r2SCAN gives LiMg2Ag2 [Cmcm] a unit cell volume (Z = 4) of 356.4 Å³ and a volume per atom of 17.82 Å³.